Computed values

Cu4Si2TeSe5 (space group P1) by PET-OMAD-S (machine-learned potential) => unit cell volume 252.8 Å³, number of formula units Z 1, volume per atom 21.07 Å³
Y3AlN4 (space group P-43m, #215) by DFT (PBE) => unit cell volume (Z = 1) 129.5 Å³, volume per atom 16.19 Å³
Li2Ta2SeTe3 (space group P3m1) by HSE06 hybrid DFT => unit cell volume (8 atoms) 168.7 Å³
dicobalt carbide (Co2C) (space group Pnnm, #58) by DFT (PBEsol) => unit cell volume (Z = 2) 52.74 Å³
Zn(ClO4)2 (space group R-3, #148) by r2SCAN+rVV10 => unit-cell volume (hexagonal axes, 33 atoms) 415.5 Å³, volume per atom 12.59 Å³
Sr2HfRuO6 (space group Fm-3m, #225) by r2SCAN meta-GGA => volume of the conventional unit cell (40 atoms) 518.8 Å³
CeCu2BiO2Se2 (space group P4mm, #99) by DFT (PBEsol) => unit cell volume 134.0 Å³, number of atoms in the cell 8
Ti3CoBe2Al3 (space group P-62m) by r2SCAN meta-GGA => unit cell volume (Z = 1) 122.1 Å³
V2WSi6 (space group C222) by r2SCAN meta-GGA => unit cell volume 230.5 Å³, number of formula units Z 2
CaB2SnO6 (space group R-3) by SevenNet-0 (machine-learned potential) => unit cell volume (hexagonal axes, Z = 3) 341.9 Å³, volume per atom 11.40 Å³
CaB3O3(OH)5·4H2O (space group P2_1/c, #14) by r2SCANh => unit-cell volume 964.0 Å³, number of formula units Z 4
PtPdNi2Si2 (space group P4mm, #99) by r2SCAN meta-GGA => unit cell volume 75.57 Å³, number of atoms in the cell 6, volume per atom 12.59 Å³
MoSTe (space group Pmmn, #59) by HSE06+D3 => volume of the unit cell 257.6 Å³, number of atoms in the cell 12, volume per atom 21.46 Å³
Ti4MnSb2 (space group I4/mcm) by r2SCAN meta-GGA => unit cell volume (28 atoms) 534.8 Å³, volume per atom 19.10 Å³
Co3Cu2Ni (space group C2/m, #12) by DFT (PBEsol) => cell volume 129.3 Å³, number of formula units Z 2
Sc6InSnC2 (space group Fm-3m, #225) by vdW-DF2 => conventional cell volume 788.2 Å³, number of atoms in the cell 40
Na4Mg5Se5Cl4 (space group Pmn21) by r2SCAN meta-GGA => unit cell volume 942.1 Å³, number of atoms in the cell 36
LiSiTe2 (space group P-1, #2) by r2SCAN+rVV10 => volume of the unit cell 659.3 Å³, number of atoms in the cell 24
Tl2ReO2F4 (space group C2/m, #12) by r2SCAN+rVV10 => cell volume V (Z = 2) 285.7 Å³, volume per atom 15.87 Å³
bismuth manganite (BiMnO3) (space group R3, #146) by PET-OMat-S (machine-learned potential) (remark: not the ground state) => volume of the unit cell (hexagonal axes, 30 atoms) 387.1 Å³
In4GaNAs4 (space group I-4, #82) by PET-OMAD-S (machine-learned potential) => unit cell volume 481.4 Å³, number of atoms in the cell 20
In5GaAs3Sb3 (space group Pmm2, #25) by r2SCAN meta-GGA => cell volume V 369.0 Å³, number of atoms in the cell 12
Cs2CeI5Br (space group Cm, #8) by r2SCAN meta-GGA => unit cell volume 839.7 Å³, number of formula units Z 2
SnGe2Te3 (space group I4/mmm, #139) by SevenNet-0 (machine-learned potential) => cell volume 347.8 Å³, number of atoms in the cell 12
ordered PdGe0.5Si0.5 (space group P2_1/m, #11) by DFT (PBE) => volume of the conventional unit cell 126.7 Å³, number of atoms in the cell 8
LaThPSe3 (space group P2_1/m, #11) by r2SCAN+rVV10 => volume of the unit cell 294.1 Å³, number of atoms in the cell 12
rhombohedral cesium germanium chloride (space group R3m, #160) by rSCAN => unit cell volume (hexagonal axes, Z = 3) 475.0 Å³
Ba2PuO2(AsO4)2 (space group C2/m, #12) by r2SCAN meta-GGA => unit-cell volume 499.8 Å³, number of atoms in the cell 30, volume per atom 16.66 Å³
CdSnAsSb (space group Cc, #9) by r2SCAN meta-GGA => unit-cell volume 504.7 Å³, number of formula units Z 4, volume per atom 31.54 Å³
MnFe3 (space group P6_3/mmc, #194) by MEAM (force field) => volume of the unit cell (8 atoms) 95.11 Å³, volume per atom 11.89 Å³
CsPbHgBr5 (space group C2/c) by r2SCAN+rVV10 => unit cell volume 1244 Å³, number of atoms in the cell 32
BaScCuTe3 (space group P2_1/m, #11) by DFT (PBEsol) => volume of the conventional unit cell 351.4 Å³, number of formula units Z 2